First-principles data

## Ge3S5 (Pcca)
r²SCAN+rVV10 results
volume per atom: 26.4 A^3/atom

## intermetallic La₆MgFe₂ (Immm, #71)
r²SCAN results
number of electrons in occupied 5d states per La atom: 2.4
occupied La 5d band center relative to the Fermi level: -1.21 eV
number of electrons in occupied 4f states per La atom: 0.1
occupied La 4f band center relative to the Fermi level: -0.87 eV
number of electrons in occupied 3d states per Fe atom: 6.7
occupied Fe 3d band center relative to the Fermi level: -2.38 eV

## CoRhSn4 (C2/c), 119Sn Mössbauer spectrum
r²SCAN results
mean IS (vs. CaSnO₃ or SnO₂): 2.22 mm/s

## CsK₂Yb(PO₄)₂ (P3̄m1, #164)
r²SCAN results
bulk modulus K: 63 GPa

## tetragonal YOF, Y self-interstitial (Yᵢ)
DD-RSH-CAM results
E(+3/+2) - E_VBM: 5.05 eV
E_CBM - E(+3/+2): 3.35 eV
E(+2/+1) - E_VBM: 5.65 eV
E_CBM - E(+2/+1): 2.76 eV
E(+1/0) - E_VBM: 6.98 eV
donor ionization energy (+1/0): 1.43 eV

## Rb₄Bi₃SbSe₈ (R3̄m, #166)
r²SCAN+rVV10 results
V_zz(Bi): 1.50 ×10²¹ V/m²
electric field gradient asymmetry η at the bismuth nucleus: 0.32
magnitude of the Bi quadrupole coupling constant: 15.3 MHz
highest-frequency Bi NQR line: 2.53 MHz
V_zz(Sb): 0.60 ×10²¹ V/m²
electric field gradient asymmetry η at the antimony nucleus: 0.00

## FeGaTeO₆ (P3̄1c, #163)
r²SCAN+U results
V_zz(Te): 2.83 ×10²¹ V/m²
electric field gradient asymmetry η at the tellurium nucleus: 0.00
V_zz(O): -11.2 ×10²¹ V/m²
electric field gradient asymmetry η at the oxygen nucleus: 0.84
magnitude of the O quadrupole coupling constant: 6.96 MHz
highest-frequency O NQR line: 1.89 MHz

## Ba₂La₄Ti₅O₁₈ (barium lanthanum titanium oxide) (R3m, #160)
HSE06 results
computed band gap E_g: 3.92 eV

## Sb₂S₅ (Fdd2, #43)
HSE06 results
computed lowest direct bandgap: 3.019 eV

## ZnSe (zinc selenide), vacancy-assisted diffusion of substitutional Cl on Se sites, triply positive
r²SCAN results
remark: The guest and the vacancy have formal charges of one sign, so they may repel, and be kept together only by the definition
migration energy (E_m) for three-dimensional transport: 1.48 eV
highest transition state energy for dopant hopping: 0.66 eV

## Ag₂SnTe₂Se (Cmc2₁, #36), vanadium-for-Sn substitution, in the growth that favours it most
r²SCAN+rVV10 with HSE06 band edges results
formation energy for E_F in the middle of the band gap: 0.91 eV

## LuZnPO (R-3m)
r²SCAN results
specific isochoric heat capacity c_v at T = 298 K: 0.303 J/(g K)